crystal; space group; case; method; remark; result; observed
In₂HfSc; P4/mmm; -; r2SCAN; -; D(E_F) 0.52 per eV per atom; -
MnCuOSe; Pmmn; -; r2SCAN+rVV10; -; E_f -1.07 eV atom⁻¹; -
monoclinic AlNbO4; C2/m; interstitial O, in the growth that favours it most; r2SCAN with HSE06 band edges; further charges may be stable; "E_form at the VBM (q = +2) 0.00 eV; E_form at the VBM (q = +1) 0.70 eV; E_form at the VBM (q = 0) 2.60 eV; E_form at the VBM (q = -1) 5.50 eV; E_form at the VBM (q = -2) 8.38 eV"; -
Au₂SiTe₃; Imm2; -; r2SCAN+rVV10; -; "α_s (opaque sample) 62 %; T_vis of a 10 nm film 41 %; spectral extent of optical hyperbolicity 0.00 eV; mean interband ε″ (800–2500 nm) 12"; -
Eu2Cd2As3; C2/m; -; r2SCAN+rVV10; -; "C11 96.8 GPa; C12 24.4 GPa; C13 32.2 GPa; C22 107 GPa; C23 46.0 GPa; C33 89.7 GPa"; -
MgTi0.5Ge0.5O3; R-3; random alloy; HSE06; -; theoretical band gap with SOC 5.29 eV; -
VPbCsI₆; P1; -; r2SCAN+U+rVV10; -; J_s 0.064 T; -
Cs2LiRuCl6; P-3m1; at 300 K; r2SCAN+rVV10; -; "κ_L ∥ a (within one 100 nm grain) 0.69 W/(m K); single-grain lattice thermal conductivity κ_l (b axis, 100 nm grain) 0.69 W/(m K); c-axis lattice thermal conductivity of a single 100 nm grain 1.1 W/(m K)"; -
anatase (titania); -; strained +4.5% in shear between [001] and [100]; LDA; -; "⟨ε_∞⟩ 6.742; orientationally averaged refractive index in the long-wavelength limit 2.596"; unstrained TiO2 (anatase, I41/amd): electronic permittivity = 6.25 (at 600 nm), refractive index = 2.52 (mean index)
NiK₂IO₆; C2/m; -; r2SCAN; -; "⟨V_Bader⟩(K) 20.1 Å³; ⟨V_Bader⟩(Ni) 8.3 Å³; ⟨V_Bader⟩(I) 8.9 Å³; ⟨V_Bader⟩(O) 16.1 Å³"; -
AlCoLa₃S₇; P6₃; neutral vacant sulfur site, Wyckoff 6c, x = 0.1, y = 0.58, z = 0.28, sulfur-rich; r2SCAN; -; formation energy before relaxation 3.68 eV; -
GaIn₃O₆; R3̄; -; G0W0@r2SCAN; -; theoretical difference between the direct and fundamental G0W0 band gaps without excitonic effects 0.12 eV; -